{"formula": "AsHNaRb", "sg": "No. 156", "xc": "HSE06 hybrid DFT", "computed VBM–CBM gap [eV]": 1.5}
{"formula": "Ge2O6Sn", "sg": "No. 162", "xc": "r2SCAN meta-GGA", "computed VBM–CBM gap [eV]": 2.3}
{"formula": "As3Ga2K2", "sg": "No. 14", "xc": "r2SCAN meta-GGA", "CBM effective mass [m₀]": 0.19}
{"formula": "NNi3Pd", "sg": "No. 65", "xc": "r2SCAN + spin-orbit coupling", "spin magnetization [T]": 0.20}